zinc-blende cadmium(II) oxide was studied in rSCAN, where its cell volume V equals 129.9 Å³ and its number of atoms in the cell equals 8.
Within LDA+U, CeNI (P4/nmm) is found to have a cell volume V (Z = 2) of 137.8 Å³.
Within SevenNet-l3i5+D3(BJ) (machine-learned potential), tetragonal ZrHfSr$_{2}$O$_{6}$ (P4/mmm, no. 123) is found to have a volume of the conventional unit cell of 142.6 Å³ and a number of formula units Z of 1.
Within PBE, Ti3V3GaGe (R3) is found to have a volume of the conventional unit cell (hexagonal axes) of 358.7 Å³ and a number of formula units Z of 3.
Within HSE06, Zr2Au3In2 (R-3m) is found to have a volume of the unit cell (hexagonal axes, Z = 3) of 451.6 Å³.
orthorhombic GaTaF$_{5}$ (Immm, no. 71) was studied in LDA (remark: doubtful: it relaxed to a cell whose proportions differ from the given one's by over 8%), where its unit cell volume (14 atoms) equals 235.3 Å³ and its volume per atom equals 16.81 Å³.
hexagonal MgKAs (P6$_{3}$mc, no. 186) was studied in PET-OMat-S (machine-learned potential), where its unit cell volume (Z = 2) equals 201.6 Å³.
Within r2SCAN, LiMg2HgIn2 (Pmma) is found to have a unit cell volume of 251.9 Å³ and a number of formula units Z of 2.
Within r2SCAN+D4, Ni2MnIn (Fm-3m) is found to have a unit-cell volume of 217.1 Å³ and a number of formula units Z of 4.
Within HSE06, orthorhombic TaAgRb$_{2}$S$_{4}$ (Fddd, no. 70) is found to have a volume of the conventional unit cell of 1995 Å³, a number of atoms in the cell of 64 and a volume per atom of 31.17 Å³.
Within PBE, orthorhombic Zr$_{2}$SrPbO$_{6}$ (Pmm2, no. 25) is found to have a volume of the conventional unit cell of 148.2 Å³ and a number of atoms in the cell of 10.
Within HSEsol, C15b Laves phase SnCu$_{4}$Mg is found to have a cell volume (24 atoms) of 339.2 Å³ and a volume per atom of 14.13 Å³.
tetragonal PtCeSi (I4$_{1}$md, no. 109) was studied in PBEsol, where its unit cell volume (12 atoms) equals 242.5 Å³ and its volume per atom equals 20.21 Å³.
InVF2 (R-3m) was studied in r2SCAN+U+rVV10, where its volume of the unit cell (hexagonal axes) equals 220.9 Å³ and its number of atoms in the cell equals 12.
marcasite-type ruthenium diantimonide (Pnnm, no. 58) was studied in r2SCAN+rVV10, where its conventional cell volume (Z = 2) equals 128.0 Å³ and its volume per atom equals 21.34 Å³.
Within PBEsol, tetragonal ReWO$_{6}$ (P4/mmm, no. 123) is found to have a unit cell volume of 107.0 Å³, a number of atoms in the cell of 8 and a volume per atom of 13.37 Å³.
Ca2Sn3O8 (C2/m) was studied in SevenNet-l3i5 (machine-learned potential), where its unit cell volume equals 374.1 Å³ and its number of formula units Z equals 2.
orthorhombic PbAg$_{2}$Se$_{2}$Te (Cmc2$_{1}$, no. 36) was studied in LDA, where its volume of the conventional unit cell equals 689.1 Å³ and its number of atoms in the cell equals 24.
cubic Rb2LiAsF6 (Fm-3m) was studied in N12, where its cell volume (Z = 4) equals 580.1 Å³.
Within r2SCAN-L, ZrCl3 (P63/mcm) is found to have a unit-cell volume of 220.8 Å³, a number of atoms in the cell of 8 and a volume per atom of 27.60 Å³.
trigonal MoCrSi$_{4}$C$_{6}$ (P3m1, no. 156) was studied in OFR2, where its cell volume V equals 131.7 Å³, its number of formula units Z equals 1 and its volume per atom equals 10.98 Å³.
Within rev-vdW-DF2, rhombohedral InScSe$_{3}$ (R3m, no. 160) is found to have a volume of the unit cell (hexagonal axes) of 398.2 Å³ and a number of formula units Z of 3.
Within r2SCAN, chalcostibite copper antimony disulfide (Pnma, no. 62) is found to have a cell volume V of 334.7 Å³, a number of formula units Z of 4 and a volume per atom of 20.92 Å³.
Sr4TeS3 (R-3m) was studied in r2SCAN+rVV10, where its unit cell volume (hexagonal axes, 24 atoms) equals 707.3 Å³.
tetragonal MoCu$_{2}$O$_{4}$ (I$\bar{4}$2d, no. 122) was studied in r2SCAN+U, where its volume of the unit cell (Z = 4) equals 376.0 Å³.
Co2Sn3 (P-4c2) was studied in PBEsol, where its unit cell volume (Z = 4) equals 350.0 Å³ and its volume per atom equals 17.50 Å³.
Within MACE-MPA-0 (machine-learned potential), tetragonal Al$_{2}$CuCo (P4/mmm, no. 123) is found to have a unit-cell volume of 49.09 Å³ and a number of atoms in the cell of 4.
TmPdSn (P-62m) was studied in r2SCAN, where its cell volume V equals 189.1 Å³, its number of atoms in the cell equals 9 and its volume per atom equals 21.01 Å³.
cubic Ni$_{2}$Ti$_{4}$C (Fd$\bar{3}$m, no. 227) was studied in r2SCAN, where its unit-cell volume (112 atoms) equals 1463 Å³ and its volume per atom equals 13.06 Å³.
TlZnRhI6 (P312) was studied in PBEsol, where its conventional cell volume (9 atoms) equals 321.2 Å³.
monoclinic Ni$_{2}$PtPdSi$_{4}$ (Pm, no. 6) was studied in r2SCAN, where its unit cell volume (Z = 1) equals 107.6 Å³ and its volume per atom equals 13.45 Å³.
rhombohedral CoFe$_{7}$ (R$\bar{3}$m, no. 166) was studied in r2SCAN, where its unit-cell volume (hexagonal axes, Z = 3) equals 277.7 Å³ and its volume per atom equals 11.57 Å³.